With r²SCAN, we obtain for ScZr2Sn (space group P4/mmm) a largest magnetic moment from the spin density integrated over an atomic sphere of 0.22 μ_B.
Calculations on La2NiFeO6 (space group P21/c) with r2SCAN+U fit to orders, Monte Carlo yield a Curie point from a fit to magnetic orderings of 349 K.
With PBEsol, we obtain for NaBaSrO6I (space group R3) a bulk modulus of 49 GPa.
Calculations on CsIrS2 (space group P-3m1) with optB86b-vdW yield a minimum optical phonon frequency ω_min at the Γ point (imaginary modes negative) of 57.30 1/cm.
With r²SCAN, we obtain for the orthorhombic Ni4B3(100) surface (no spin) a specific surface energy of 2.5 J/m².
With r²SCAN, we obtain for the (111) surface of BaSrGe3 (space group Cmcm) a specific surface energy of 0.5 J/m².
With r2SCAN+U, we obtain for Rb3Li2UCl9 (space group P-3m1) an effective density of states in the valence band at 300 K of 3e+20 cm^-3, an energy separation to the next valence band of the same spin of 0.05 eV and an energy distance to the opposite-spin VBM of 0.58 eV.
Calculations on Ca6Pd2Si (space group P-62m) with r²SCAN yield a Ca 3d contribution to N(E_F) in states per eV per Ca atom of 0.44, a Pd 4d contribution to N(E_F) in states per eV per Pd atom of 0.078 and a Si 3p contribution to N(E_F) in states per eV per Si atom of 0.43.
With r2SCAN+rVV10, we obtain for Nb2Se3S (space group P3m1) a bulk modulus of 47 GPa.
With MS-PBEl, we obtain for the BaIr2As2(100) surface (space group I4/mmm) (6.1 Å film) a calculated bandgap of 0.0 eV.
With r²SCAN, we obtain for Ba2Cd2P2O (space group I4/mmm) (on the lattice of Ba2Sr2P2O) a DOS near E_F (about ±0.2 eV) of 0.226 states/eV per atom.
Calculations on rhombohedral K2LiAlF6 (space group R-3m) with r²SCAN yield a hole effective mass in the ab plane of 6.3 m0 and a hole effective mass along [001] of 41 m0.
With r²SCAN, we obtain for the MgZrN2(105) surface (space group I41/amd) a specific surface energy of 1.6 J/m².
Calculations on BaCl2·2H2O (space group P21/c) with r2SCAN shifted to the HSE06 gap yield an index of refraction at 11° to the a-axis for a wavelength of 589 nm of 1.67, a n_b(589 nm) of 1.68 and a refractive index (589 nm, 32° from c) of 1.70. Experimentally, it has a refractive index of 1.646 (monoclinic, anisotropic crystal).
With r2SCAN+rVV10, we obtain for C6H8ClNO2 (space group P21/c) an E_above_hull of 212 meV atom⁻¹, an atomisation energy per atom of 4.64 eV atom⁻¹ and a crystal density of 1.55 g/cm^3.
With r²SCAN, we obtain for CaCo2Si2 (space group I4/mmm) an a-axis CTE at 300 K of 8.2 10⁻⁶/K, a coefficient of linear thermal expansion (CLTE) parallel to b at 300 K of 8.2 10⁻⁶/K and a c-axis CTE at 300 K of 13.3 10⁻⁶/K.